Calculated properties

Within r2SCAN+rVV10, the Sr(111)/Mo2C(101) interface is found to have a work of separation of 2.14 J/m2, a work of adhesion (capped at twice the metal surface energy) of 0.859 J/m2, an equilibrium contact angle of 0 degrees and a vertical distance across the interface of 2.15 Å.
Within r2SCAN+rVV10, rhombohedral PdCoO2(0001)/B1 NdTe(100), coincidence cell 2 is found to have a work of separation of 4.22 J/m2, a shortest interatomic distance across the interface of 2.21 Å and a ΔΦ (PdCoO2 relative to NdTe) of 4.80 eV.
Within r2SCAN+rVV10, orthorhombic Rb2PtS2(011)/trigonal La2O3(01-11), coincidence cell 2 is found to have a work of separation of 0.399 J/m2, a shortest interatomic distance across the interface of 2.74 Å and a potential step due to the interface dipole of -0.739 eV.
Within r2SCAN+rVV10, tetragonal Cu2HgSiTe4(001)/tetragonal Bi2OS2(001) is found to have a work of separation of 0.45 J/m2 and a shortest interatomic distance across the interface of 2.29 Å.
Within r2SCAN+rVV10, monoclinic BiO2(100)/monoclinic Y2MoO6(100) is found to have a work of separation of 0.47 J/m2, a shortest interatomic distance across the interface of 2.32 Å and a potential step due to the interface dipole of -1.10 eV.
Pnma ZrPtGe(001) on Pmn21 Cu2CdSiSe4(010) was studied in r2SCAN+rVV10 (remark: this method failed a lab check: work of separation), where its work of separation equals 1.46 J/m2.
Within r2SCAN+rVV10, Pm-3m VRh3(111) on Fd-3m Pd13Te3(111) is found to have a work of separation of 3.34 J/m2, a shortest interatomic distance across the interface of 2.56 Å and a ΔΦ (VRh3 relative to Pd13Te3) of 0.61 eV.
the W(110)/ZnAl2O4(001) interface was studied in r2SCAN+rVV10 (remark: this method failed a lab check: a work of adhesion's change between two substrates), where its work of separation equals 1.22 J/m2, its work of adhesion (capped at twice the metal surface energy) equals 1.22 J/m2 and its equilibrium contact angle equals 134 degrees.
tetragonal TaAs(101)/trigonal InSiTe3(0001) was studied in r2SCAN+rVV10 (remark: this method failed a lab check: work of separation), where its work of separation equals 1.40 J/m2.
Within r2SCAN+rVV10, Rh(111) on TiO2(101) (rutile structure) (remark: this method failed a lab check: a work of adhesion's change between two substrates) is found to have a work of separation of 1.52 J/m2, a work of adhesion (capped at twice the metal surface energy) of 1.52 J/m2 and an equilibrium contact angle of 116 degrees.
β-Ta2N(0001)/monoclinic Nb2Se(100) was studied in r2SCAN+rVV10, where its work of separation equals 3.20 J/m2, its shortest interatomic distance across the interface equals 2.50 Å and its ΔΦ (Ta2N relative to Nb2Se) equals 0.94 eV.
Within r2SCAN+rVV10, ζ-Fe2N-type W2C(010)/orthorhombic FeSe2(010) (remark: this method failed a lab check: work of separation) is found to have a work of separation of 2.75 J/m2.